First-principles data

A neutral sulfur-on-germanium antisite (S_Ge) (6-fold site) in monoclinic ordered GeSb₂S₀.₅Te₃.₅ (Cm) (42-atom supercell, elemental reference states) was studied in LDA (remark: doubtful: it includes the strain energy of another functional's geometry), where its formation enthalpy equals 0.89 eV. A neutral fluorine vacancy (V_F) in rhombohedral CoZrF₆ (R3̄) (F-rich conditions) was studied in r²SCAN+U, where its formation enthalpy equals 6.31 eV.